CsRbTeSe (space group P3m1, trigonal) by r²SCAN+rVV10 => density-of-states mass of conduction electrons 0.63 m₀, effective DOS Nc (T = 300 K) 1.3e+19 cm⁻³, energy difference between the first and second conduction bands 2.44 eV, valence-band hole effective mass 2.1 m₀, hole density-of-states effective mass 6.0 m₀, effective density of states in the valence band at room temperature 3.7e+20 cm⁻³
CuInS2 (space group Pna2_1, orthorhombic) by r2SCAN => density-of-states mass of conduction electrons 0.095 m₀, effective DOS Nc (T = 300 K) 7.3e+17 cm⁻³, energy difference between the first and second conduction bands 0.96 eV, valence-band hole effective mass 1.4 m₀, hole density-of-states effective mass 2.0 m₀, effective density of states in the valence band at room temperature 6.9e+19 cm⁻³ [experimental value: CuInS2 (roquesite, I-42d): hole mass = 1.3 m_e (Hall effect)]